Calculated properties

* Gd$_{3}$Pd$_{3}$CdSn$_{2}$ in Amm2: DFT (r2SCAN) (remark: doubtful: it includes the strain energy of another functional's geometry) ΔH$_{mix}$ relative to GdPdSn (P$\bar{6}$2m) and GdPdCd (P$\bar{6}$2m) 10.47 meV per atom